DFT results

SrCr<sub>2</sub>Te<sub>4</sub> (space group Imma) by r²SCAN+rVV10 -> B<sub>0</sub> 43 GPa